Calculated properties

| compound | symmetry | method | result |
|---|---|---|---|
| monoclinic CoNiSn6 | C2/m | DFT-r2SCAN | single-crystal elastic constant C44 51.6 GPa; single-crystal elastic constant C55 39.5 GPa; single-crystal elastic constant C66 35.3 GPa; single-crystal elastic constant C15 -10.2 GPa; single-crystal elastic constant C25 7.3 GPa; single-crystal elastic constant C35 5.3 GPa |
| LaYSi | I4/mmm | DFT-r2SCAN | single-crystal elastic constant C11 100 GPa; single-crystal elastic constant C12 33.1 GPa; single-crystal elastic constant C13 32.0 GPa; single-crystal elastic constant C33 127 GPa; single-crystal elastic constant C44 28.8 GPa; single-crystal elastic constant C66 48.8 GPa |
| triclinic MgTi8O16 | P1 | r²SCAN+U | single-crystal elastic constant C24 10.2 GPa; single-crystal elastic constant C25 -25.5 GPa; single-crystal elastic constant C26 2.3 GPa; single-crystal elastic constant C34 11.5 GPa; single-crystal elastic constant C35 -14.5 GPa; single-crystal elastic constant C36 5.3 GPa |
| HgCd4Se5 | P3m1 | r²SCAN+rVV10 | single-crystal elastic constant C11 72.8 GPa; single-crystal elastic constant C12 47.4 GPa; single-crystal elastic constant C13 40.0 GPa; single-crystal elastic constant C33 83.0 GPa; single-crystal elastic constant C44 11.6 GPa; single-crystal elastic constant C14 0.1 GPa |
| orthorhombic Sr3Pd2Ga9 | Immm | DFT-r2SCAN | single-crystal elastic constant C11 118 GPa; single-crystal elastic constant C13 39.0 GPa; single-crystal elastic constant C23 42.3 GPa; single-crystal elastic constant C33 127 GPa |
| Mg4FeO5 | P-1 | r²SCAN+U | single-crystal elastic constant C45 -2.2 GPa; single-crystal elastic constant C46 3.2 GPa; single-crystal elastic constant C56 -8.5 GPa |
| orthorhombic Ti2ZnO | Cmcm | DFT-r2SCAN | single-crystal elastic constant C44 52.8 GPa; single-crystal elastic constant C55 97.7 GPa; single-crystal elastic constant C66 94.4 GPa |
| monoclinic ordered Ta0.5Nb0.5As2 | Cm | DFT-r2SCAN | single-crystal elastic constant C11 333 GPa; single-crystal elastic constant C12 60.4 GPa; single-crystal elastic constant C13 70.5 GPa; single-crystal elastic constant C22 234 GPa; single-crystal elastic constant C23 81.3 GPa; single-crystal elastic constant C33 270 GPa |
| monoclinic Pb2TeO5 | C2/c | DFT-r2SCAN | single-crystal elastic constant C44 27.9 GPa; single-crystal elastic constant C55 52.5 GPa; single-crystal elastic constant C66 29.3 GPa; single-crystal elastic constant C15 -8.7 GPa; single-crystal elastic constant C25 14.4 GPa; single-crystal elastic constant C35 -9.9 GPa |
| monoclinic ordered Sr0.5Ca2.5P2 | C2/m | r²SCAN+rVV10 | single-crystal elastic constant C46 -2.9 GPa |
| monoclinic Sc4Pt2In5 | P2/m | DFT-r2SCAN | single-crystal elastic constant C46 2.2 GPa |
| monoclinic CuAgGa | C2/m | DFT-r2SCAN | single-crystal elastic constant C11 184 GPa; single-crystal elastic constant C12 81.7 GPa; single-crystal elastic constant C13 95.2 GPa; single-crystal elastic constant C22 112 GPa; single-crystal elastic constant C23 97.3 GPa; single-crystal elastic constant C33 147 GPa |